Task: estimate the r2SCAN+rVV10 result for SrPbMnO4 in P4/mbm, tetragonal.
Answer: unit cell volume (28 atoms) 360.6 Å³

Task: estimate the DFT (PBE) result for ZrTi2MoSi8 in C222, orthorhombic.
Answer: unit cell volume 351.5 Å³, number of atoms in the cell 24 and volume per atom 14.64 Å³

Q: What does DFT (PBE) give for Rb2Zr2O5 in P4/mmm, tetragonal?
A: The unit cell volume (Z = 1) is 154.1 Å³ and the volume per atom is 17.13 Å³.

Task: estimate the HISS+SOC result for TaNb3AsBi3 in Pmm2, orthorhombic.
Answer: unit cell volume 168.0 Å³ and number of atoms in the cell 8

Task: estimate the DFT (r2SCAN) result for Mg19SiO2N10 in P6_3/mmc, hexagonal.
Answer: unit cell volume (64 atoms) 817.9 Å³ and volume per atom 12.78 Å³

Q: What does DFT (r2SCAN) give for Cu3NbSe3Te in R3m, rhombohedral?
A: The unit cell volume (hexagonal axes) is 567.1 Å³ and the number of formula units Z is 3.

Q: What does DFT (r2SCAN) give for LaMnSiH in P4/nmm?
A: The unit cell volume is 138.2 Å³ and the number of atoms in the cell is 8.

Q: What does DFT (r2SCAN) give for CdInSbSe in R3m?
A: The unit cell volume (hexagonal axes, 12 atoms) is 386.7 Å³.

Task: estimate the DFT (r2SCAN) result for LiLa2Rh4As3 in P-4m2.
Answer: unit cell volume 180.7 Å³ and number of atoms in the cell 10

Task: estimate the r2SCANh result for Na3PbSe in R-3m, rhombohedral.
Answer: unit cell volume (hexagonal axes, Z = 6) 848.7 Å³ and volume per atom 28.29 Å³

Task: estimate the PET-MAD-S 1.6 (machine-learned potential) result for NbMo2 in Fmmm, orthorhombic.
Answer: unit cell volume (12 atoms) 197.3 Å³

Task: estimate the DFT (PBEsol) result for Mg2Sc6FeCo3 in I4mm, tetragonal.
Answer: unit cell volume (Z = 2) 415.4 Å³

Q: What does MACE-MPA-0 (machine-learned potential) give for Ta4VPd in Amm2, orthorhombic?
A: The unit cell volume (Z = 2) is 202.9 Å³.

Task: estimate the PET-OMat-S (machine-learned potential) result for TaMoC2 in P4/mmm, tetragonal.
Answer: unit cell volume 43.35 Å³ and number of atoms in the cell 4

Q: What does PET-OMat-S (machine-learned potential) give for CoPdZn10 in C2/m, monoclinic?
A: The unit cell volume is 338.3 Å³ and the number of atoms in the cell is 24.

Task: estimate the DFT (r2SCAN) result for Li4SbS4 in Cmcm.
Answer: unit cell volume 729.7 Å³ and number of formula units Z 4

Q: What does SevenNet-l3i5 (machine-learned potential) give for yttrium orthoniobate (YNbO4) in Cmmm, orthorhombic?
A: The unit cell volume (12 atoms) is 165.4 Å³ and the volume per atom is 13.79 Å³.

Q: What does HSE03 give for ScNi4Al in Cmmm, orthorhombic?
A: The unit cell volume is 156.5 Å³, the number of atoms in the cell is 12 and the volume per atom is 13.05 Å³.

Task: estimate the GFN1-xTB (tight binding) result for Ga2AlAs3 in Cm, monoclinic.
Answer: unit cell volume 556.9 Å³ and number of formula units Z 4

Q: What does hybrid DFT (HSE06) give for CaFe2O4-type strontium yttrate?
A: The unit cell volume (28 atoms) is 408.1 Å³ and the volume per atom is 14.57 Å³.

Task: estimate the EAM (force field) result for ZrTa2W in P4/mmm, tetragonal.
Answer: unit cell volume 72.69 Å³ and number of formula units Z 1

Q: What does optB88-vdW give for WB in P-6m2?
A: The unit cell volume is 23.08 Å³, the number of atoms in the cell is 2 and the volume per atom is 11.54 Å³.

Task: estimate the EAM (force field) result for WPt in Pmma, orthorhombic.
Answer: unit cell volume (4 atoms) 67.01 Å³

Task: estimate the DFT (r2SCAN) result for Ca4Ga3Si5 in Pmm2, orthorhombic.
Answer: unit cell volume 253.6 Å³ and number of formula units Z 1